- AuMoZr2 (space group Fm-3m), biaxially strained by +2% in the (001) plane: hybrid DFT (HSE06) lowest zone-centre optic mode frequency (negative when imaginary) 119.1 cm^-1
- zirconium diselenide (space group P6_3/mmc): r2SCAN+rVV10 shifted to the HSE06 gap refractive index for 589 nm light polarised normal to the c axis 4.35, refractive index along the c axis at 589 nm 2.70